When MgS (space group P3m1) is calculated with PBEsol, the unit cell volume is 631.8 Å³, the number of formula units Z is 14 and the volume per atom is 22.57 Å³.